When TiYB4 (Pmmm) is calculated with PET-OMAD-S (machine-learned potential), the average linear thermal expansion coefficient at 300 K is 5.167 ×10⁻⁶ K⁻¹, the Grüneisen coefficient at a temperature of 300 K is 1.154, the isobaric heat capacity at 300 K is 99.00 J/(mol K) and the S_298.15 is 74.10 J/(mol K).

We ran DFT-r2SCAN on Pd2Sr3Si4 (C2/m) and found that its convex hull distance ΔE_hull is 21 meV per atom, its crystal binding energy relative to isolated atoms is 4.30 eV atom⁻¹, its density of states at the Fermi energy is 0.32 per eV per atom, its Sommerfeld parameter γ from the bare DOS at E_F is 6.84 mJ/(mol K²) and its theoretical density is 4.64 g/cm³.

When NiHfP(11-20) surface (P63/mmc) (thickness t = 5.5 Å) is calculated with PBEsol+DMFT, the Sommerfeld coefficient γ is 7.053 mJ/(mol K²).

We ran DFT-r2SCAN on Ga8PdMg2 (P4/mmm) and found that its convex hull distance ΔE_hull is 78 meV per atom, its crystal binding energy relative to isolated atoms is 2.89 eV atom⁻¹, its density of states at the Fermi energy is 0.33 per eV per atom, its Sommerfeld parameter γ from the bare DOS at E_F is 8.7 mJ/(mol K²) and its theoretical density is 6.11 g/cm³.

We ran DFT-r2SCAN on Fe2SbS3 (Pm) and found that its convex hull distance ΔE_hull is 146 meV per atom, its crystal binding energy relative to isolated atoms is 3.77 eV atom⁻¹, its density of states at the Fermi energy is 0.22 per eV per atom, its Sommerfeld parameter γ from the bare DOS at E_F is 3.12 mJ/(mol K²), its theoretical density is 5.70 g/cm³ and its E_form (SOC) is -0.318 eV atom⁻¹.

When B6C (R-3m) is calculated with DFT-r2SCAN, the isochoric heat capacity C_V at T = 50 K is 0.7 J/(mol K), the isochoric heat capacity C_V at T = 100 K is 7.0 J/(mol K), the isochoric heat capacity C_V at T = 200 K is 39.2 J/(mol K), the isochoric heat capacity C_V at T = 298 K is 74.9 J/(mol K), the isochoric heat capacity C_V at T = 600 K is 135.1 J/(mol K) and the isochoric heat capacity C_V at T = 1000 K is 158.2 J/(mol K).

We ran DFT-r2SCAN on La2Pd4CuGe3 (P-4m2) and found that its convex hull distance ΔE_hull is 7 meV per atom, its crystal binding energy relative to isolated atoms is 4.78 eV atom⁻¹, its density of states at the Fermi energy is 0.52 per eV per atom, its Sommerfeld parameter γ from the bare DOS at E_F is 12.3 mJ/(mol K²) and its theoretical density is 8.53 g/cm³.

We ran DFT-r2SCAN on Ti2Zn2SrO7 (Imm2) and found that its phonon contribution to the entropy (T = 50 K) is 17 J/(mol K), its phonon contribution to the entropy (T = 100 K) is 62 J/(mol K), its phonon contribution to the entropy (T = 200 K) is 161 J/(mol K), its phonon contribution to the entropy (T = 298 K) is 245 J/(mol K), its phonon contribution to the entropy (T = 600 K) is 426 J/(mol K) and its phonon contribution to the entropy (T = 1000 K) is 572 J/(mol K).

We ran DFT-r2SCAN on In2IrNd (Cmcm) (remark: 4f levels left out) and found that its convex hull distance ΔE_hull is 0.0 meV per atom, its density of states at the Fermi energy is 0.61 per eV per atom, its Sommerfeld parameter γ from the bare DOS at E_F is 5.72 mJ/(mol K²), its theoretical density is 10.32 g/cm³ and its E_form (SOC) is -0.669 eV atom⁻¹.

When VMo2PtTe8 (P2/m) is calculated with PBEsol+DMFT, the Sommerfeld coefficient γ is 54.11 mJ/(mol K²).

When PdMn2Hf3 (P4/mmm) (+1% equibiaxial strain in (110)) is calculated with PBEsol+DMFT, the Sommerfeld coefficient γ is 12.018 mJ/(mol K²).

We ran r²SCAN+rVV10 on PaAcK2Te4 (P2/m) and found that its convex hull distance ΔE_hull is 37 meV per atom, its crystal binding energy relative to isolated atoms is 4.25 eV atom⁻¹, its density of states at the Fermi energy is 0.23 per eV per atom, its Sommerfeld parameter γ from the bare DOS at E_F is 4.40 mJ/(mol K²), its theoretical density is 5.65 g/cm³ and its E_form (SOC) is -1.411 eV atom⁻¹.